Crystal & Method & Result \\
\hline
1T-TaS2/1L WSSe (S side down) & r²SCAN+rVV10 & unrelaxed work of adhesion 0.309 J m⁻²; height of the monolayer above the substrate surface 3.244 angstrom; WF of the contact 5.187 eV \\
P3221 SiO2(10-10) on Cm ScAl3N4(010) [wurtzite (11-20)] & r²SCAN+rVV10 & minimum atom–atom distance between film and substrate 1.70 angstrom \\